DFT results

Q: What does r2SCAN+rVV10 give for the MgF2(101)/InPS4(100) interface?
A: The ideal work of separation is 0.183 J/m2, the minimum distance across the interface d_min is 2.74 Å and the interface dipole potential step ΔV is 0.322 eV.

Q: What does r2SCAN+rVV10 give for the NbIr3(111)/MgB9N(0001) interface (remark: this method failed a lab check: work of separation)?
A: The ideal work of separation is 5.92 J/m2.

Q: What does r2SCAN+rVV10 give for the AgScO2(0001)/ZnO(0001)A interface?
A: The ideal work of separation is 1.69 J/m2, the minimum distance across the interface d_min is 2.03 Å and the interface dipole potential step ΔV is -1.25 eV.

Q: What does r2SCAN+rVV10 give for the Zr3Te(110)/cubic GaN(110) interface (remark: this method failed a lab check: work of separation)?
A: The ideal work of separation is 3.61 J/m2.

Q: What does r2SCAN+rVV10 give for the Cd(0001)–Sr-terminated SrZrO3(101) interface (remark: this method failed a lab check: a work of adhesion's change between two substrates)?
A: The ideal work of separation is 0.68 J/m2, the metal–substrate work of adhesion Wa (not exceeding 2σ_metal) is 0.68 J/m2 and the θc is 62 °.

Q: What does r2SCAN+rVV10 give for the Pt(100)/SrNbO3(010) interface?
A: The ideal work of separation is 3.31 J/m2, the minimum distance across the interface d_min is 2.29 Å and the contact potential difference Φ(Pt) − Φ(SrNbO3) is 3.83 eV.

Task: estimate the r2SCAN+rVV10 result for the BaO(100)/SrS2(001) interface.
Answer: ideal work of separation 0.317 J/m2, minimum distance across the interface d_min 3.38 Å and interface dipole potential step ΔV -1.21 eV

Task: estimate the r2SCAN+rVV10 result for Immm RbO(011) on F-43m ZnSe(110).
Answer: ideal work of separation 0.205 J/m2, minimum distance across the interface d_min 3.42 Å and interface dipole potential step ΔV -1.77 eV

Task: estimate the r2SCAN+rVV10 result for the TiN(100)/ZnIn2Se4(100) interface (remark: this method failed a lab check: work of separation).
Answer: ideal work of separation 0.823 J/m2

Task: estimate the r2SCAN+rVV10 result for the Cu6Sn5(001)/Y2BiO2(001) interface.
Answer: ideal work of separation 2.18 J/m2, minimum distance across the interface d_min 2.81 Å and contact potential difference Φ(Cu6Sn5) − Φ(Y2BiO2) 0.43 eV

Task: estimate the r2SCAN+rVV10 result for the AuSn(10-10)/Sr2ZnN2(110) interface (remark: this method failed a lab check: work of separation).
Answer: ideal work of separation 1.05 J/m2

Task: estimate the r2SCAN+rVV10 result for Pm-3m LaB6(111) on Im-3m W(111).
Answer: ideal work of separation 3.00 J/m2, minimum distance across the interface d_min 2.05 Å and contact potential difference Φ(LaB6) − Φ(W) -0.42 eV

Task: estimate the r2SCAN+rVV10 result for P63/mmc Ru(0001) on F-43m InP(110), fit 4 (remark: this method failed a lab check: work of separation).
Answer: ideal work of separation 2.87 J/m2

Q: What does r2SCAN+rVV10 give for Fm-3m Fe3Si(110) on P63/mmc PtSb(10-10)?
A: The ideal work of separation is 2.29 J/m2, the minimum distance across the interface d_min is 2.38 Å and the contact potential difference Φ(Fe3Si) − Φ(PtSb) is 0.11 eV.

Q: What does r2SCAN+rVV10 give for I41/amd Sn(100) on Pnma Ni2Si(001)?
A: The ideal work of separation is 2.26 J/m2, the minimum distance across the interface d_min is 2.57 Å and the contact potential difference Φ(Sn) − Φ(Ni2Si) is -0.608 eV.

Q: What does r2SCAN+rVV10 give for I4/mmm VNi3(101) on C2/m BiS2(10-1) (remark: this method failed a lab check: work of separation)?
A: The ideal work of separation is 3.73 J/m2.